First-principles data

Compound  Symmetry  Case  Method  Remark  Result
NZP-type BaZr4(PO4)6  -  native Ba interstitial  r2SCAN with HSE06 band edges  further charges may be stable  E_ZPL (hole capture, initial charge +1) 5.51 eV; dFC (hole capture, initial charge state +1) 0.58 eV; ⟨ħω⟩ (h⁺ capture, initial q = +1) 101 meV; Huang–Rhys factor S (lower bound, hole capture, q = +1) 5.7; crossing-point barrier for nonradiative multiphonon hole capture by the center in charge state +1 10.56 eV; peak emission energy Eem for hole capture at charge +1 (if radiative) 4.94 eV
Ag1 Cu1 In2 Se4  I-4  n-type conduction  HSE06 + SOC  -  S (600 K, doping 1e+18 cm⁻³) -281 μV K⁻¹; S (600 K, doping 1e+19 cm⁻³) -118 μV K⁻¹
C10H18CoN2O8  P21/c  -  r2SCAN+rVV10  -  absolute value of the nuclear quadrupole coupling constant of cobalt 112 MHz; Co NQR frequency ν_NQR (highest line) 23.1 MHz
tetragonal GeO2(100) deposited on KNdTe2(10-11)  -  -  r2SCAN+rVV10  -  work of separation 0.56 J/m^2; shortest distance across the interface 2.44 angstrom; interface dipole potential 1.74 eV
Al1 V1 Zr2  P4/mmm  -  r2SCAN meta-GGA  -  lightness (L*) 79; CIELAB red-green coordinate a* 0.00; CIELAB b* -3; metric chroma C*ab 3
Cu3 Ga4 In1 Sr2  P-4m2  -  r2SCAN meta-GGA  -  free-carrier plasma energy without interband screening 5.29 eV; minimum Drude plasma frequency over polarization directions 4.29 eV; lowest plasmon energy 12.52 eV; plasmonic figure of merit −ε′/ε″ at 633 nm 0.68; percentage of solar radiation absorbed by an opaque slab 33 %; visible transmittance T_vis at a film thickness of 10 nm 34 %
N1 Ti1 Zr3  C2/m  (110) slab, N-terminated, with Ti beneath  r2SCAN meta-GGA  -  work function Φ 4.0 eV
C5H10N2O  Cc  -  r2SCAN+rVV10 shifted to the HSE06 gap  -  direct optical absorption onset E_onset at 1 μm⁻¹ 5.81 eV; calculated absorption threshold measured from the band-gap energy 0.28 eV; direct optical absorption onset E_onset at 10 μm⁻¹ 5.81 eV; direct contribution to the absorption coefficient at 589 nm 0.00 per μm; maximum theoretical PV efficiency for a 0.5-micrometer-thick absorber (direct absorption only) 0.0 %